Calculated properties

Q: What does PET-MAD-S 1.6 (machine-learned potential) give for Au3Cu4 [Fmmm]?
A: The conventional cell volume is 395.9 Å³ and the number of formula units Z is 4.

Task: estimate the DFT-r2SCAN result for RhAlO3 [R3c].
Answer: conventional cell volume (hexagonal axes, 30 atoms) 286.8 Å³

Q: What does SevenNet-l3i5 (machine-learned potential) give for Mo2AsS2 [P2_1/m]?
A: The conventional cell volume (Z = 2) is 172.0 Å³ and the volume per atom is 17.20 Å³.

Task: estimate the DFT-HSE06 result for CdV2O6 [Amm2].
Answer: conventional cell volume 307.9 Å³, number of formula units Z 2 and volume per atom 17.11 Å³

Task: estimate the DFT-r2SCAN result for Ni7PdPtMn3 [Fmmm].
Answer: conventional cell volume 1160 Å³ and number of atoms in the cell 96

Q: What does DFT-r2SCAN give for GaYO3 [Pcca]?
A: The conventional cell volume (Z = 4) is 252.5 Å³.

Task: estimate the r2SCAN+rVV10 result for Te6Br2Cl2 [P-1].
Answer: conventional cell volume 316.5 Å³ and number of formula units Z 1

Task: estimate the MACE-MPA-0 (machine-learned potential) result for monoclinic Cr3Se4 [C2/m].
Answer: conventional cell volume 282.8 Å³ and number of atoms in the cell 14

Q: What does revPBE give for diamond (carbon)?
A: The conventional cell volume (8 atoms) is 46.08 Å³ and the volume per atom is 5.760 Å³.

Q: What does r2SCAN+rVV10 give for wurtzite gallium monoarsenide [P6_3mc]?
A: The conventional cell volume is 89.99 Å³ and the number of formula units Z is 2.

Q: What does MS0 give for AuMgCa2 [Cmmm]?
A: The conventional cell volume is 219.0 Å³ and the number of formula units Z is 2.

Task: estimate the PET-OMat-S (machine-learned potential) result for VCo6Si4 [P-6m2].
Answer: conventional cell volume (Z = 1) 126.9 Å³

Q: What does PET-OMat-S (machine-learned potential) give for AlTi2N [R3m]?
A: The conventional cell volume (hexagonal axes, Z = 3) is 159.5 Å³.

Q: What does DFT-r2SCAN give for MoTaN2 [P3m1]?
A: The conventional cell volume (8 atoms) is 83.39 Å³.

Q: What does SevenNet-0 (machine-learned potential) give for TiSiC2 [R3m]?
A: The conventional cell volume (hexagonal axes, 12 atoms) is 140.5 Å³ and the volume per atom is 11.71 Å³.

Task: estimate the DFT-r2SCAN result for Co4Pt5Sb [P4/m].
Answer: conventional cell volume 143.6 Å³, number of formula units Z 1 and volume per atom 14.36 Å³